r2SCAN+rVV10 predicts that amorphous Ga57In43 oxide (remark: a learned potential made the glass) has a density of 6.065 g/cm³, a Young's modulus of 115.342 GPa, a mean coordination of the cations of 5.071, a mean bond length of 2.020 Å and a formation energy of -1.916 eV/atom.
r2SCAN+rVV10 predicts that CsLa₂AgS₄ in Cmcm, #63 has a field gradient Vzz (La) of 3.75 ×10²¹ V/m², a field gradient's asymmetry (La) of 0.07, a quadrupole coupling size (La) of 18.7 MHz and a highest NQR line (La) of 4.00 MHz.
DFT (r2SCAN) gives La₄Ni₃Rh in Pmm2, #25 a volume of 23.0 Å³ per atom.
DFT (r2SCAN) predicts that the (111) surface of IrSi2 in Fm-3m has a work function of 5.09 eV.